CuCoZr2Ge2 [P21/m] by r²SCAN => volume of the unit cell 190.4 Å³, number of atoms in the cell 12, volume per atom 15.87 Å³
CaBa3P4As4 [Cm] by PBEsol => unit cell volume (24 atoms) 599.6 Å³
SnSiGe2 [I-42d] by r²SCAN => conventional cell volume 394.2 Å³, number of formula units Z 4, volume per atom 24.64 Å³
L21 AlTaRu2 by r²SCAN => cell volume V (16 atoms) 232.2 Å³
AlOsSi [P213] by PBE => volume of the unit cell (Z = 4) 193.4 Å³, volume per atom 16.12 Å³
CaMg15O16 [Pmmm] by HSE06 => conventional cell volume (Z = 1) 306.2 Å³
Mo2S3Se [Cm] by GFN1-xTB (tight binding) (remark: doubtful: it relaxed to a cell whose proportions differ from the given one's by over 8%) => unit-cell volume 218.6 Å³, number of atoms in the cell 12
orthorhombic PdS2 by r2SCANh => unit cell volume (12 atoms) 242.3 Å³
Ru2La6Ge [C2/c] by r²SCAN => volume of the conventional unit cell (Z = 4) 1063 Å³, volume per atom 29.53 Å³
CuAlS2 [P42/m] by PBEsol => unit-cell volume (8 atoms) 179.0 Å³
Zn3MgO4 [Cm] by r2SCANh => volume of the unit cell 187.8 Å³, number of formula units Z 2, volume per atom 11.74 Å³
Sn6CuY2 [Cmmm] by r²SCAN => unit cell volume 444.6 Å³, number of formula units Z 2
ZrNi5As [P4/mmm] by PET-OMat-S (machine-learned potential) => unit-cell volume (7 atoms) 93.17 Å³, volume per atom 13.31 Å³
Mn2Ba3O5 [Immm] by HSE06 (remark: not the ground state) => volume of the conventional unit cell (20 atoms) 327.9 Å³
CuGaCr2Se6 [R3] by MACE-MPA-0 (machine-learned potential) (remark: doubtful: it relaxed to a cell whose proportions differ from the given one's by over 8%) => conventional cell volume (hexagonal axes, Z = 3) 647.6 Å³
omega-phase Ti by r²SCAN => unit-cell volume 51.03 Å³, number of atoms in the cell 3
La2B3Cl [P-6m2] by r²SCAN => volume of the conventional unit cell 435.6 Å³, number of formula units Z 4
CaBaCl4 [P21/m] by r2SCAN+rVV10 => cell volume V 315.2 Å³, number of formula units Z 2
Cs8BiTe [P4mm] by rev-vdW-DF2 => volume of the unit cell 721.8 Å³, number of formula units Z 1
In2Sc3YN6 [P2/m] by vdW-DF3-opt2 => cell volume (12 atoms) 148.3 Å³
Hf2Mn3Ru [P63/mmc] by r²SCAN => conventional cell volume 187.4 Å³, number of formula units Z 2, volume per atom 15.62 Å³
Ti3As [Pm-3n] by r²SCAN => unit cell volume (8 atoms) 127.3 Å³
beta-Si3N4 by PBEsol => unit cell volume 146.7 Å³, number of atoms in the cell 14, volume per atom 10.48 Å³
Mo2Ta2S5Se3 [Pm] by PBE+D3(BJ) => volume of the conventional unit cell (12 atoms) 227.8 Å³